When Ag2MgAsSe4 (#82) is calculated with r²SCAN+rVV10, the partial DOS of Ag 4d states at EF per eV and Ag atom is 0.17, the partial DOS of As 4s states at EF per eV and As atom is 0.67, the partial DOS of As 4p states at EF per eV and As atom is 0.047 and the partial DOS of Se 4p states at EF per eV and Se atom is 0.77.
When CaNi5In7 (#44) is calculated with r²SCAN, the partial DOS of Ca 3d states at EF per eV and Ca atom is 0.43, the partial DOS of Ni 3d states at EF per eV and Ni atom is 0.82, the partial DOS of In 5s states at EF per eV and In atom is 0.058 and the partial DOS of In 5p states at EF per eV and In atom is 0.34.
We ran r²SCAN on NiCu5Ga2 (P4/mmm) and found that its partial DOS of Ni 3d states at EF per eV and Ni atom is 0.63, its partial DOS of Cu 3d states at EF per eV and Cu atom is 0.11, its partial DOS of Ga 4s states at EF per eV and Ga atom is 0.11 and its partial DOS of Ga 4p states at EF per eV and Ga atom is 0.39.
We ran r²SCAN+rVV10 on SrAlBi (#62) and found that its partial DOS of Sr 4d states at EF per eV and Sr atom is 0.10, its partial DOS of Al 3p states at EF per eV and Al atom is 0.19, its partial DOS of Bi 6s states at EF per eV and Bi atom is 0.015 and its partial DOS of Bi 6p states at EF per eV and Bi atom is 0.11.
When NaMn3V4O12 (#12) is calculated with r²SCAN+U, the partial DOS of Mn 3d states at EF per eV and Mn atom is 0.027, the partial DOS of V 3d states at EF per eV and V atom is 0.35 and the partial DOS of O 2p states at EF per eV and O atom is 0.043.
When ZrNi2Al5 (#139) is calculated with r²SCAN, the partial DOS of Zr 4d states at EF per eV and Zr atom is 0.59, the partial DOS of Ni 3d states at EF per eV and Ni atom is 0.39 and the partial DOS of Al 3p states at EF per eV and Al atom is 0.14.
When PdSiSb (#14) is calculated with r²SCAN, the partial DOS of Pd 4d states at EF per eV and Pd atom is 0.032, the partial DOS of Si 3p states at EF per eV and Si atom is 0.053, the partial DOS of Sb 5s states at EF per eV and Sb atom is 0.009 and the partial DOS of Sb 5p states at EF per eV and Sb atom is 0.084.
When CaY2Ni9 (R3m) is calculated with r²SCAN, the partial DOS of Ca 3d states at EF per eV and Ca atom is 0.20, the partial DOS of Y 4d states at EF per eV and Y atom is 0.41 and the partial DOS of Ni 3d states at EF per eV and Ni atom is 0.67.
We ran r²SCAN on Zr2Ru5GaSi2 (P4/mbm) and found that its partial DOS of Zr 4d states at EF per eV and Zr atom is 0.31, its partial DOS of Ru 4d states at EF per eV and Ru atom is 0.41, its partial DOS of Ga 4s states at EF per eV and Ga atom is 0.012, its partial DOS of Ga 4p states at EF per eV and Ga atom is 0.095 and its partial DOS of Si 3p states at EF per eV and Si atom is 0.10.
We ran r²SCAN on Sc8NiIn3 (#186) and found that its partial DOS of Sc 3d states at EF per eV and Sc atom is 0.62, its partial DOS of Ni 3d states at EF per eV and Ni atom is 0.27, its partial DOS of In 5s states at EF per eV and In atom is 0.006 and its partial DOS of In 5p states at EF per eV and In atom is 0.15.
When SrCu4Al6 (P-6m2) is calculated with r²SCAN, the partial DOS of Sr 4d states at EF per eV and Sr atom is 0.33, the partial DOS of Cu 3d states at EF per eV and Cu atom is 0.057 and the partial DOS of Al 3p states at EF per eV and Al atom is 0.23.
When RbEuSiS4 (#19) is calculated with r²SCAN+rVV10, the partial DOS of Eu 5d states at EF per eV and Eu atom is 0.029, the partial DOS of Eu 4f states at EF per eV and Eu atom is 0.78, the partial DOS of Si 3p states at EF per eV and Si atom is 0.002 and the partial DOS of S 3p states at EF per eV and S atom is 0.14.
We ran r²SCAN on CaFe2Ge2 (#12) and found that its partial DOS of Ca 3d states at EF per eV and Ca atom is 0.15, its partial DOS of Fe 3d states at EF per eV and Fe atom is 0.58, its partial DOS of Ge 4s states at EF per eV and Ge atom is 0.014 and its partial DOS of Ge 4p states at EF per eV and Ge atom is 0.16.
When Ba2SrGeO (#123) is calculated with r²SCAN+rVV10, the partial DOS of Ba 5d states at EF per eV and Ba atom is 0.024, the partial DOS of Sr 4d states at EF per eV and Sr atom is 0.016, the partial DOS of Ge 4s states at EF per eV and Ge atom is 0.00, the partial DOS of Ge 4p states at EF per eV and Ge atom is 0.023 and the partial DOS of O 2p states at EF per eV and O atom is 0.00.
We ran r²SCAN on ZrCuAu (I4mm) and found that its partial DOS of Zr 4d states at EF per eV and Zr atom is 0.69, its partial DOS of Cu 3d states at EF per eV and Cu atom is 0.062 and its partial DOS of Au 5d states at EF per eV and Au atom is 0.054.
We ran r²SCAN on SrPt2Al9 (#141) and found that its partial DOS of Sr 4d states at EF per eV and Sr atom is 0.31, its partial DOS of Pt 5d states at EF per eV and Pt atom is 0.15 and its partial DOS of Al 3p states at EF per eV and Al atom is 0.22.
We ran r²SCAN on HfPdAl (#189) and found that its partial DOS of Hf 5d states at EF per eV and Hf atom is 0.42, its partial DOS of Pd 4d states at EF per eV and Pd atom is 0.11 and its partial DOS of Al 3p states at EF per eV and Al atom is 0.12.
We ran r²SCAN on BaCaRh4 (#216) and found that its partial DOS of Ba 5d states at EF per eV and Ba atom is 0.18, its partial DOS of Ca 3d states at EF per eV and Ca atom is 0.098 and its partial DOS of Rh 4d states at EF per eV and Rh atom is 1.05.
When Y2Ru5GeB2 (#127) is calculated with r²SCAN, the partial DOS of Y 4d states at EF per eV and Y atom is 0.26, the partial DOS of Ru 4d states at EF per eV and Ru atom is 1.15, the partial DOS of Ge 4s states at EF per eV and Ge atom is 0.009, the partial DOS of Ge 4p states at EF per eV and Ge atom is 0.17 and the partial DOS of B 2p states at EF per eV and B atom is 0.14.
When BaMo6Te3S3 (P-6) is calculated with r²SCAN+rVV10, the partial DOS of Ba 5d states at EF per eV and Ba atom is 0.010, the partial DOS of Mo 4d states at EF per eV and Mo atom is 0.021, the partial DOS of Te 5s states at EF per eV and Te atom is 0.00, the partial DOS of Te 5p states at EF per eV and Te atom is 0.004 and the partial DOS of S 3p states at EF per eV and S atom is 0.003.
When Y2Ru2Sn2C (C2/m) is calculated with r²SCAN, the partial DOS of Y 4d states at EF per eV and Y atom is 0.71, the partial DOS of Ru 4d states at EF per eV and Ru atom is 0.66, the partial DOS of Sn 5s states at EF per eV and Sn atom is 0.029, the partial DOS of Sn 5p states at EF per eV and Sn atom is 0.24 and the partial DOS of C 2p states at EF per eV and C atom is 0.15.
When Sr12Zn5In (Immm) is calculated with r²SCAN, the partial DOS of Sr 4d states at EF per eV and Sr atom is 0.63, the partial DOS of Zn 3d states at EF per eV and Zn atom is 0.004, the partial DOS of In 5s states at EF per eV and In atom is 0.018 and the partial DOS of In 5p states at EF per eV and In atom is 1.16.
When HfRh7As2 (#139) is calculated with r²SCAN, the partial DOS of Hf 5d states at EF per eV and Hf atom is 0.31, the partial DOS of Rh 4d states at EF per eV and Rh atom is 0.75, the partial DOS of As 4s states at EF per eV and As atom is 0.041 and the partial DOS of As 4p states at EF per eV and As atom is 0.13.
When LaAu3Te3 (R-3) is calculated with r²SCAN+rVV10, the partial DOS of La 5d states at EF per eV and La atom is 0.007, the partial DOS of La 4f states at EF per eV and La atom is 0.010, the partial DOS of Au 5d states at EF per eV and Au atom is 0.011, the partial DOS of Te 5s states at EF per eV and Te atom is 0.002 and the partial DOS of Te 5p states at EF per eV and Te atom is 0.028.
We ran r²SCAN on Ag7Ge (Fm-3m) and found that its partial DOS of Ag 4d states at EF per eV and Ag atom is 0.044, its partial DOS of Ge 4s states at EF per eV and Ge atom is 0.084 and its partial DOS of Ge 4p states at EF per eV and Ge atom is 0.57.
We ran r²SCAN on Y3ZnAl2 (#164) and found that its partial DOS of Y 4d states at EF per eV and Y atom is 0.71, its partial DOS of Zn 3d states at EF per eV and Zn atom is 0.012 and its partial DOS of Al 3p states at EF per eV and Al atom is 0.18.
We ran r²SCAN on Rh2ZrSn (#139) and found that its partial DOS of Rh 4d states at EF per eV and Rh atom is 0.38, its partial DOS of Zr 4d states at EF per eV and Zr atom is 0.29, its partial DOS of Sn 5s states at EF per eV and Sn atom is 0.005 and its partial DOS of Sn 5p states at EF per eV and Sn atom is 0.22.
When Zr3Mn2Al6 (#59) is calculated with r²SCAN, the partial DOS of Zr 4d states at EF per eV and Zr atom is 0.97, the partial DOS of Mn 3d states at EF per eV and Mn atom is 0.92 and the partial DOS of Al 3p states at EF per eV and Al atom is 0.20.
When KCu2PdBr8 (#2) is calculated with r²SCAN+U+rVV10, the partial DOS of Cu 3d states at EF per eV and Cu atom is 0.44, the partial DOS of Pd 4d states at EF per eV and Pd atom is 0.51 and the partial DOS of Br 4p states at EF per eV and Br atom is 0.29.
We ran r²SCAN on Ta3RuPt2 (Pmma) and found that its partial DOS of Ta 5d states at EF per eV and Ta atom is 1.03, its partial DOS of Ru 4d states at EF per eV and Ru atom is 0.80 and its partial DOS of Pt 5d states at EF per eV and Pt atom is 0.32.
We ran r²SCAN+rVV10 on CrNbSe5 (#11) and found that its partial DOS of Cr 3d states at EF per eV and Cr atom is 0.21, its partial DOS of Nb 4d states at EF per eV and Nb atom is 0.44 and its partial DOS of Se 4p states at EF per eV and Se atom is 0.18.
We ran r²SCAN+rVV10 on Ta10SeS3 (#99) and found that its partial DOS of Ta 5d states at EF per eV and Ta atom is 0.55, its partial DOS of Se 4p states at EF per eV and Se atom is 0.092 and its partial DOS of S 3p states at EF per eV and S atom is 0.083.